Computed values

SrAuGa (Imm2) by r2SCAN → elastic constant (C44) 29.5 GPa, elastic constant (C55) 28.8 GPa, elastic constant (C66) 22.4 GPa
CuCa3Si3 (C2/m, monoclinic) by r2SCAN → interband ε2 (0.5 eV) 13, interband ε2 (0.75 eV) 8.6, interband ε2 (1 eV) 11, interband ε2 (1.25 eV) 10, interband ε2 (1.5 eV) 8.9, interband ε2 (2 eV) 13
Cu2CaSb2 (P4/nmm, tetragonal) by r2SCAN → field gradient Vzz (Ca) 0.96 ×10²¹ V/m², field gradient's asymmetry (Ca) 0.00, quadrupole coupling size (Ca) 0.951 MHz, highest NQR line (Ca) 0.204 MHz
HfSbTe (Immm, orthorhombic) by r2SCAN+rVV10 → unscreened plasma energy of free electrons 1.59 eV, least unscreened plasma energy over polarisations 0.93 eV, lowest plasmon 18.40 eV, sunlight absorbed by an opaque piece 52 %, daylight through a 10 nm film 28 %, width of hyperbolic range 0.00 eV
AlY6Te5 (C2/m, monoclinic) by r2SCAN+rVV10 (remark: metallic, and in good metals electrons carry most of the heat) → bulk over shear modulus 1.77, longitudinal sound speed 4.35 km/s, transverse sound speed 2.47 km/s, mean sound speed 2.75 km/s, Debye temperature 266 K, minimum lattice thermal conductivity 0.55 W/(m K)
Zr4BaSe8 (R-3m, rhombohedral) by r2SCAN+rVV10 → field gradient Vzz (Ba) -7.73 ×10²¹ V/m², field gradient's asymmetry (Ba) 0.00, quadrupole coupling size (Ba) 44.1 MHz, highest NQR line (Ba) 22.1 MHz
GeS2O6 (P21/c, monoclinic), C on the O site, site multiplicity 4, Wyckoff letter e, coordinates 0.28 0.17 0.97 by r2SCAN with HSE06 band edges → transition level above valence band (+1/0) 2.52 eV, transition level below conduction band (+1/0) 2.54 eV, transition level above valence band (-1/-2) 4.41 eV, transition level below conduction band (-1/-2) 0.66 eV
In2CuAgTe4 (I-42m, tetragonal) by PET-OMat-S+D3(BJ) (machine-learned potential) → volume 31.5 Å³ per atom